Computed values

PET-OMAD-S (machine-learned potential) predicts that Be2ZnCu3 (P-3m1) has a volume of 11 Å³ per atom.
PBE gives Sm3Ir4Ga4 (Immm, #71) a formation energy of -0.7 eV per atom.
HSE06 gives K5LiO2S (P4/mmm) a calculated band gap of 2.5 eV.
r2SCAN gives YAuIn (P-62m) a formation energy of -0.9 eV per atom.
VASP (PBEsol with hybrid band edges) predicts that ZnTe with P impurities at 10^17 cm⁻³, grown at 400 °C under conditions corresponding to 0.5 on a scale from anion-poor (0) to anion-rich (1) has a log10 of the holes per cm³ of 16.96, an acceptor level of 0.0447 eV and a supersaturation of 0.0401 eV.
r2SCAN predicts that BaYTe2 (P63/mmc) has a share of sunlight that a flat surface absorbs of 68 % and a transmittance of daylight through a film 200 nm thick of 23 %.
r2SCAN gives Sr3GdAl8 (R3m) (remark: the magnetic order is undecided) a magnetic moment of 0.0 μB per atom.
GW (G0W0@PBE) predicts that hexagonal Li3P (biaxial ε∥ = +2%, (11-20) plane) has a calculated smallest direct gap of 2.886 eV.
LDA predicts that Bi substituting for Ge in GeSi5 (C2/m) (1 in 6) has a calculated gap between filled and empty levels of 0.000 eV.
r²SCAN+D4 gives PICl6 (P1, #1) a density of 2.39 g/cm³. Experimentally, PICl6 (tetragonal, P-421m) has a density of 2.53 g/cm³ (single crystal, X-ray density from lattice constants, X-ray diffraction).
PBE predicts that hcp Mg (P63/mmc) (+1% biaxial strain in the (0001) plane) has a lowest optical phonon at the zone centre (negative if imaginary) of 157.6 cm⁻¹.
an independent-particle absorption spectrum (r²SCAN, shifted to HSE06's gap) gives tetragonal BaSnF4 a birefringence at 589 nm of 0.081, a refractive index at 589 nm of 1.78 and a calculated height of the onset of absorption above the band gap of 0.04 eV.